DFT results

I1 Ra1 Rb1 Te1 [F-43m, no. 216]
functional: r²SCAN
unit cell volume: 3234 Å³
number of atoms in the cell: 64

In4 Ni1 Pd2 [R-3m, no. 166]
functional: MACE-MPA-0 (machine-learned potential)
conventional cell volume (hexagonal axes, 21 atoms): 442.5 Å³

Co4 Sn1 U1 [F-43m, no. 216]
functional: optB88-vdW
cell volume V (24 atoms): 335.7 Å³

Bi3 Ni2 Te1 [C2/m, no. 12]
functional: r²SCAN
unit cell volume (Z = 4): 579.4 Å³

Ge1 N1 Ti2 [P63/mmc, no. 194]
functional: WC
volume of the unit cell: 101.4 Å³
number of formula units Z: 2

Ge1 Si1 Ti6 [P-4, no. 81]
functional: r²SCAN
volume of the unit cell: 531.5 Å³
number of formula units Z: 4
volume per atom: 16.61 Å³

Cu1 Ni2 Zn1 [P4/mmm, no. 123]
functional: r²SCAN
volume of the conventional unit cell (Z = 1): 44.76 Å³

Hf2 Sn1 [Cmmm, no. 65]
functional: r²SCAN+rVV10
volume of the conventional unit cell (12 atoms): 255.1 Å³

H1 Ru3 Ta1 [Pm-3m, no. 221]
functional: r²SCAN
cell volume (5 atoms): 59.85 Å³

MnGaSe2Br [P2/m]
functional: PET-OMat-S (machine-learned potential)
remark: not the ground state
unit cell volume: 127.8 Å³
number of atoms in the cell: 5

Ac2 Cs2 S3 Se1 [Pm, no. 6]
functional: PET-OMat-S (machine-learned potential)
conventional cell volume: 291.5 Å³
number of atoms in the cell: 8

Al2 O4 V1 [Pnma, no. 62]
functional: r²SCAN+U
cell volume V (Z = 4): 286.2 Å³

B1 Cu1 Hg2 Se4 [I-4, no. 82]
functional: HSEsol
unit cell volume (Z = 2): 347.5 Å³

Cs2 Na1 Se4 Ta1 [I-42m, no. 121]
functional: SCAN
unit cell volume: 561.5 Å³
number of atoms in the cell: 16
volume per atom: 35.10 Å³

F7 Fe1 Ni2 [C2/c, no. 15]
functional: r²SCAN+U
conventional cell volume: 453.6 Å³
number of atoms in the cell: 40

F6 Mo1 Sb1 [P-3, no. 147]
functional: PET-OMat-S (machine-learned potential)
remark: not the ground state
cell volume V: 437.9 Å³
number of formula units Z: 3